DFT results

Formula; Symmetry; Theory; Conventional cell volume [Å³]; Number of atoms in the cell; Volume per atom [Å³]
LaPd3Al2; P6/mmm; DFT (r2SCAN); 109.7; 6; 18.29